Calculated properties

Compound & Symmetry & Theory & Remark & Result \\
\hline
Sr2Mn2BiAs3 & Cm & r²SCAN & - & unit cell volume (Z = 4) 801.9 Å³ \\
β-La & - & CHGNet 0.3.0 (machine-learned potential) & - & cell volume 150.9 Å³; number of atoms in the cell 4 \\
B2 GdRh & - & rev-vdW-DF2 & - & cell volume (2 atoms) 40.54 Å³; volume per atom 20.27 Å³ \\
cubic TaRh$_{2}$Al & #225 & HSE & - & conventional cell volume 236.4 Å³; number of atoms in the cell 16; volume per atom 14.78 Å³ \\
tetragonal Cs$_{3}$Ba$_{2}$Ca$_{8}$Ge$_{4}$As$_{2}$ & #139 & r2SCAN+rVV10 & - & volume of the unit cell 1367 Å³; number of atoms in the cell 38 \\
tetragonal K$_{2}$UO$_{4}$ & #139 & MACE-MPA-0 (machine-learned potential) & - & conventional cell volume (Z = 2) 257.2 Å³ \\
CsSrCaO6I & R3 & GGA-PBEsol & - & unit-cell volume (hexagonal axes) 507.4 Å³; number of formula units Z 3; volume per atom 16.91 Å³ \\
α-SrSiO3 & C2/c & rigid-ion Morse (force field) & - & unit cell volume 922.7 Å³; number of formula units Z 12; volume per atom 15.38 Å³ \\
tetragonal VGeO$_{4}$ & #109 & SCAN & - & volume of the unit cell (24 atoms) 230.9 Å³ \\
monoclinic PbIn$_{2}$NpBr$_{8}$ & #10 & r2SCAN+rVV10 & - & unit cell volume (12 atoms) 443.8 Å³ \\
rhombohedral InCu$_{2}$Sn$_{4}$ & #166 & GGA-PBEsol & - & unit cell volume (hexagonal axes, Z = 3) 472.3 Å³ \\
RbBrF2 & R-3m & SevenNet-l3i5 (machine-learned potential) & doubtful: it relaxed to a cell whose proportions differ from the given one's by over 8% & unit-cell volume (hexagonal axes, 12 atoms) 329.0 Å³ \\
trigonal Si$_{3}$Ge$_{2}$Sn & #156 & PET-MAD-S 1.6 (machine-learned potential) & - & cell volume V (Z = 1) 139.8 Å³ \\
alpha-ThCl$_{4}$ & - & r²SCAN & - & unit cell volume 546.4 Å³; number of formula units Z 4 \\
BeSTe4 & I-4 & MACE-MPA-0 (machine-learned potential) & - & unit-cell volume (12 atoms) 359.1 Å³ \\
cubic UAuCu$_{4}$ & #216 & GGA-PBEsol & - & unit-cell volume 345.8 Å³; number of formula units Z 4 \\
Li2PbSnCl6 & R3 & r²SCAN & - & conventional cell volume (hexagonal axes, Z = 3) 743.8 Å³ \\
tetragonal Y$_{2}$Pd$_{12}$BiP & #139 & r²SCAN & - & conventional cell volume (Z = 2) 536.0 Å³ \\
iodide of Millon's base (Hg$_{2}$NI) & - & PET-OMat-S (machine-learned potential) & - & cell volume (Z = 4) 479.1 Å³ \\
hexagonal TiMo$_{3}$Se$_{8}$ & #187 & GFN1-xTB (tight binding) & doubtful: it relaxed to a cell whose proportions differ from the given one's by over 8% & unit-cell volume (12 atoms) 241.1 Å³ \\
monoclinic ScAgS$_{2}$O$_{8}$ & #12 & MACE-MPA-0 (machine-learned potential) & - & unit-cell volume 367.1 Å³; number of formula units Z 2 \\
tetragonal LaCu$_{2}$AsP & #107 & DFT-LDA & - & unit cell volume (Z = 2) 168.2 Å³ \\
cubic Ca$_{6}$Si$_{2}$NF & #225 & GGA-PBEsol & - & cell volume 846.6 Å³; number of formula units Z 4; volume per atom 21.17 Å³ \\
rhombohedral AuScTe$_{2}$ & #160 & PET-OMat-S (machine-learned potential) & - & cell volume (hexagonal axes, Z = 3) 409.1 Å³ \\
tetragonal Pd$_{5}$CdAs & #123 & GGA-PBE & - & unit cell volume (Z = 1) 116.2 Å³ \\
Ir6Ge & P63/mmc & r²SCAN & - & volume of the unit cell 199.6 Å³; number of formula units Z 2 \\
monoclinic Zn$_{10}$As$_{2}$S$_{13}$ & #8 & r2SCAN+rVV10 & - & unit cell volume (Z = 2) 1028 Å³ \\
monoclinic NaO$_{2}$F$_{2}$ & #12 & AM05 & - & cell volume V (10 atoms) 142.3 Å³ \\
monoclinic CuAgZnGeSe$_{4}$ & #5 & GGA-PBEsol & - & unit cell volume (Z = 2) 365.7 Å³; volume per atom 22.85 Å³ \\
orthorhombic MgPb$_{2}$S$_{3}$ & #71 & MACE-MPA-0 (machine-learned potential) & - & conventional cell volume 288.9 Å³; number of formula units Z 2 \\
rhombohedral CaYAsS & #160 & PET-OMAD-S (machine-learned potential) & - & unit cell volume (hexagonal axes, Z = 3) 280.1 Å³ \\
orthorhombic Fe$_{3}$Pd$_{2}$Pt & #65 & r²SCAN & - & conventional cell volume 165.1 Å³; number of formula units Z 2 \\